Simulation summary

Task: estimate the r²SCAN+rVV10 result for NpCsTe2 (P63/mmc).
Answer: mh (∥ ab) 0.61 m₀ and effective hole mass along the crystallographic c axis 3.2 m₀

Q: What does r2SCAN meta-GGA give for Ti4Y2Ba6O17 (P63/mmc)?
A: The mh (∥ ab) is 1.8 m₀.